ordered W<sub>0.5</sub>Mo<sub>0.5</sub>S<sub>2</sub> in P-6m2 by r²SCAN+rVV10 shifted to the HSE06 gap => calculated blueshift of the absorption onset from the bandgap 0.76 eV, direct absorption onset at α = 10 μm⁻¹ 2.29 eV, optical absorption coefficient for vertical transitions at a wavelength of 589 nm 0.58 per μm, maximum theoretical PV efficiency for a 0.5-micrometer-thick absorber (direct absorption only) 13.1 %
Cd<sub>5</sub>Mg<sub>2</sub>Se<sub>7</sub> in R3m by AM05 (remark: doubtful: it includes the strain energy of another functional's geometry) => ΔE<sub>f</sub> -0.76 eV per atom
ordered Si<sub>0.4</sub>Ge<sub>0.6</sub> in R3m by r2SCAN (remark: without LO-TO splitting) => highest optical phonon frequency at Γ 474 cm-1
carlfriesite (CaTe<sub>3</sub>O<sub>8</sub>), hole-type charge carriers by HSE06 + spin-orbit coupling => thermopower S with 1e+18 carriers/cm³ at 900 K 756 uV/K, thermopower S with 1e+19 carriers/cm³ at 900 K 557 uV/K, thermopower S with 1e+20 carriers/cm³ at 900 K 358 uV/K, thermopower S with 1e+21 carriers/cm³ at 900 K 156 uV/K
DyTiSi in P4/nmm by r2SCAN => non-4f contribution to the total magnetic moment 0.20 μB per formula unit, magnetic polarization J with 4f moments omitted 0.038 T, percent spin polarization at the Fermi level excluding 4f moments 21
Ba<sub>2</sub>MgH<sub>6</sub> in P-3m1, electrons as charge carriers by r²SCAN + spin-orbit coupling => thermopower S with 1e+18 carriers/cm³ at 900 K -679 uV/K, thermopower S with 1e+19 carriers/cm³ at 900 K -482 uV/K, thermopower S with 1e+20 carriers/cm³ at 900 K -292 uV/K, thermopower S with 1e+21 carriers/cm³ at 900 K -133 uV/K
LaYO<sub>3</sub> in Ibca by r2SCAN => convex hull distance ΔE<sub>hull</sub> 32 meV atom⁻¹, cohesion energy 7.06 eV per atom, density 5.51 g cm⁻³
beta-Ga2O3 in C2/m, C on O's site next to Fe on Ga's site by HSE06 => charge-state transition level (+3/+1) referenced to the VBM 2.42 eV, charge-state transition level (+3/+1) under the CBM 1.76 eV, charge-state transition level (+1/0) referenced to the VBM 2.69 eV, charge-state transition level (+1/0) under the CBM 1.50 eV, charge-state transition level (0/−1) referenced to the VBM 3.42 eV, charge-state transition level (0/−1) under the CBM 0.77 eV
NaGa<sub>2</sub>PSe<sub>2</sub> in I-4m2 by r²SCAN+rVV10 => ΔE<sub>f</sub> -0.79 eV per atom
MnCr2SbO8 in Cmmm by r²SCAN+U => 5p-projected electron count per Sb site in the occupied bands 1.0, occupied Sb 5p band center relative to the Fermi level -5.90 eV, 2p-projected electron count per O site in the occupied bands 5.0, occupied O 2p band center relative to the Fermi level -3.79 eV
Rb<sub>2</sub>TeSe<sub>4</sub> in C2/m, T = 300 K by r²SCAN+rVV10 => median free path ℓ of the phonons that carry heat 9.0 nm, median phonon group velocity (heat-carrying modes) 1.5 km s⁻¹, median heat-carrier lifetime 5.6 ps
CrV<sub>3</sub>Sb<sub>2</sub>(PO<sub>4</sub>)<sub>6</sub> in P1 by r²SCAN+U => mean Bader basin volume V<sub>Bader</sub> of Cr 7.7 Å^3, mean Bader basin volume V<sub>Bader</sub> of V 7.9 Å^3, mean Bader basin volume V<sub>Bader</sub> of Sb 19.9 Å^3, mean Bader basin volume V<sub>Bader</sub> of P 2.9 Å^3, mean Bader basin volume V<sub>Bader</sub> of O 15.5 Å^3
MnNi8Al2 in C2/m by r2SCAN => Fermi-level density of states 0.65 per eV per atom
BiInCl<sub>6</sub> in C2 by r²SCAN+rVV10 => monolayer electron affinity 3.73 eV, layer thickness d (between outermost atomic centres) 2.96 angstrom, interlayer distance in the bulk crystal 5.90 angstrom, shortest distance between atoms in adjacent layers 3.59 angstrom
Ba3SrF8 in I4/mmm by r2SCAN => electron mass m* in the basal (ab) plane 0.58 mₑ, effective electron mass in the c direction 0.62 mₑ
BaInBi<sub>4</sub> in F-43m by r²SCAN+rVV10 => 5p-projected electron count per Ba site in the occupied bands 6.0, occupied Ba 5p band center relative to the Fermi level -14.46 eV, 5s-projected electron count per In site in the occupied bands 1.9, occupied In 5s band center relative to the Fermi level -4.79 eV, 5p-projected electron count per In site in the occupied bands 1.4, 6s-projected electron count per Bi site in the occupied bands 1.9
YCu<sub>6</sub>Ga<sub>6</sub> in C2/m, V<sub>Ga</sub><sup>0</sup> (site 2 of 3), 26-site supercell by HSE06 => electronic density of states near the Fermi level (within about 0.4 eV) 0.257 states/eV per atom
Rb<sub>5</sub>PdAuO<sub>2</sub> in P4/mmm by r²SCAN+rVV10 => calculated bandgap energy 0.00 eV
MgPd<sub>3</sub>Al<sub>6</sub> in P2<sub>1</sub>/m by r2SCAN => N_4d(E<sub>F</sub>) of Pd in states/(eV·Pd atom) 0.12, N_3p(E<sub>F</sub>) of Al in states/(eV·Al atom) 0.28
ordered Cd<sub>0.5</sub>Hg<sub>0.5</sub>Se<sub>0.75</sub>Te<sub>0.25</sub> in Pm by HSE06 => calculated bandgap energy 0.21 eV
KNaCdSn in F-43m by PET-MAD-S 1.6 (machine-learned potential) => ΔE<sub>f</sub> -0.21 eV per atom
BeAl<sub>4</sub>S<sub>7</sub> in C2/m by r2SCAN => density 2.68 g cm⁻³, energy relative to competing phases 97 meV atom⁻¹, cohesion energy 4.39 eV per atom
Ca<sub>4</sub>FeMn<sub>2</sub>C<sub>5</sub> in C2/m by PET-OMat-S (machine-learned potential) => elastic Debye temperature θ<sub>D</sub> 413.0 K
GaN, Mn<sub>Ga</sub>–V<sub>N</sub> complex by r2SCAN => charge-state transition level (+3/+2) referenced to the VBM -0.14 eV, charge-state transition level (+2/+1) referenced to the VBM 0.15 eV, charge-state transition level (+1/0) referenced to the VBM 0.60 eV, charge-state transition level (0/−1) referenced to the VBM 2.31 eV